Simulation summary

Within r²SCAN, NaHg3 (space group P63/mmc) is found to have an E_form of -0.2 eV atom⁻¹.